At the PET-MAD, harmonic, on a structure that the potential relaxed and DFT didn't level, Mg1 Mo1 O6 Pt1 in I41/amd shows an upper-to-lower edge frequency ratio of the lowest phonon band gap (machine-learning potential, 1 if no gap) of 1.04, a zero-point vibrational energy (ZPVE) from a machine-learning interatomic potential of 71.9 meV/atom and a vibrational entropy at 298 K from a machine-learning potential of 171.0 J/(mol K).

At the r2SCAN level, Ga3 Nd5 in I4/mcm shows an energy above hull (E_hull) of 14 meV/atom, a N(EF) of 0.99 per eV per atom, an unrenormalized Sommerfeld coefficient γ0 of 18.56 mJ/(mol K²), a ρ_calc of 6.83 g/cm3 and a total moment (4f moments not included) of 1.22 μB per formula unit.

At the r2SCAN, harmonic level, Al5 C3 N1 in P63/mmc shows an upper-to-lower edge frequency ratio of the lowest phonon band gap (r2SCAN, 1 if no gap) of 1, a DFT-r2SCAN zero point energy of 89.4 meV/atom and a r2SCAN phonon entropy Sph(298 K) of 110.7 J/(mol K).

According to r2SCAN+rVV10, Rb2PbCl6 (rubidium hexachloroplumbate) in Fm-3m has a constant-volume heat capacity (Cv, 50 K) of 112.5 J/(mol K), a constant-volume heat capacity (Cv, 100 K) of 169.2 J/(mol K), a constant-volume heat capacity (Cv, 200 K) of 205.2 J/(mol K), a constant-volume heat capacity (Cv, 298 K) of 215.1 J/(mol K), a constant-volume heat capacity (Cv, 600 K) of 222.3 J/(mol K) and a constant-volume heat capacity (Cv, 1000 K) of 223.2 J/(mol K).